## InYSc4N6 (Pm)
DFT (PBEsol) results
conventional cell volume (Z = 1): 143.0 Å³
volume per atom: 11.92 Å³

## LiNaS2 (P6_3/mmc)
PBEsol+D3(BJ) results
unit cell volume: 144.7 Å³
number of formula units Z: 2

## GdCrO3 (Pnma)
DFT (r2SCAN) results
unit cell volume (Z = 4): 223.0 Å³

## Ba2InP2 (Cmc21)
SevenNet-0 (machine-learned potential) results
remark: doubtful: it relaxed to a cell whose proportions differ from the given one's by over 8%
unit cell volume (Z = 4): 643.6 Å³

## PbCl2-type ThS2 (Pnma)
r²SCAN+rVV10 results
volume of the unit cell (Z = 4): 268.4 Å³

## Au2SrSiS3Se (P1)
PET-MAD-S 1.6 (machine-learned potential) results
unit cell volume (8 atoms): 196.7 Å³

## 2H-CuYO2
r²SCAN+rVV10 results
unit cell volume: 121.4 Å³
number of atoms in the cell: 8

## Bi2Tl3O4Cl3 (P4/mmm)
r²SCAN+rVV10 results
volume of the unit cell (Z = 1): 242.0 Å³
volume per atom: 20.17 Å³

## Sn4Zr5 (P6_3/mcm)
PET-MAD-S 1.6 (machine-learned potential) results
cell volume V: 401.6 Å³
number of atoms in the cell: 18

## NbTi3O8 (P2/m)
DFT (r2SCAN) results
unit cell volume (Z = 1): 129.1 Å³
volume per atom: 10.76 Å³

## Fe2LaGe2 (I4/mmm)
DFT (r2SCAN) results
unit cell volume: 183.1 Å³
number of formula units Z: 2

## MnCoYO5 (P-1)
r²SCAN+U results
conventional cell volume: 178.1 Å³
number of atoms in the cell: 16

## Cs2TeI6 (cesium hexaiodotellurate(IV)) (P-3m1)
r²SCAN+rVV10 results
unit cell volume: 401.3 Å³
number of atoms in the cell: 9
volume per atom: 44.59 Å³

## LaLu3S4F4 (Imm2)
SevenNet-0 (machine-learned potential) results
volume of the conventional unit cell: 404.5 Å³
number of atoms in the cell: 24

## RuScNa2O6 (I4/mmm)
PET-OMat-S (machine-learned potential) results
unit cell volume: 246.9 Å³
number of atoms in the cell: 20
volume per atom: 12.35 Å³

## CrBaS2 (P4/nmm)
DFT (PBE) results
unit cell volume: 192.3 Å³
number of formula units Z: 2

## rock-salt yttrium(III) nitride (Fm-3m)
TM results
unit cell volume: 116.7 Å³
number of atoms in the cell: 8

## Sn3MgO4 (P4mm)
rev-vdW-DF2 results
conventional cell volume: 143.4 Å³
number of atoms in the cell: 8

## Ni10LaCa (Immm)
DFT (r2SCAN) results
volume of the conventional unit cell (24 atoms): 328.3 Å³

## PtGeS (Pca2_1)
MACE-MPA-0 (machine-learned potential) results
unit cell volume (12 atoms): 209.8 Å³
volume per atom: 17.49 Å³

## Ti4NbZr3Si8 (Pmm2)
MACE-MPA-0 (machine-learned potential) results
unit-cell volume: 257.8 Å³
number of atoms in the cell: 16

## V3CoGe2 (P3m1)
PET-OMat-S (machine-learned potential) results
unit cell volume (Z = 2): 158.8 Å³
volume per atom: 13.23 Å³

## PdRh4Ti5 (P4/mmm)
r²SCAN+D3(BJ) results
cell volume V (Z = 1): 146.4 Å³
volume per atom: 14.64 Å³

## Na2Ta4O11 (R-3c)
r²SCAN0 results
unit cell volume (hexagonal axes): 1206 Å³
number of atoms in the cell: 102
volume per atom: 11.82 Å³

## ordered Ga0.625Al0.375P (Amm2)
GFN1-xTB (tight binding) results
volume of the conventional unit cell (32 atoms): 706.1 Å³
volume per atom: 22.06 Å³

## SnO (P212121)
DFT (r2SCAN) results
conventional cell volume (Z = 8): 314.2 Å³

## MnTiO4 (I41md)
r²SCAN+U results
volume of the conventional unit cell (Z = 4): 236.9 Å³

## O3-NaCoO2 (R-3m)
DFT (LDA) results
unit cell volume (hexagonal axes): 106.6 Å³
number of atoms in the cell: 12
volume per atom: 8.880 Å³

## IrBaSrO4 (I4mm)
DFT (PBEsol) results
volume of the unit cell (Z = 2): 202.4 Å³
volume per atom: 14.46 Å³

## MoAs2 (molybdenum diarsenide) (C2/m)
DFT (PBEsol) results
volume of the conventional unit cell: 198.6 Å³
number of formula units Z: 4

## Ta5CN4 (R-3m)
DFT (PBEsol) results
cell volume V (hexagonal axes): 317.8 Å³
number of atoms in the cell: 30

## ScMgAu2 (Fm-3m)
DFT (PBEsol) results
cell volume (Z = 4): 288.2 Å³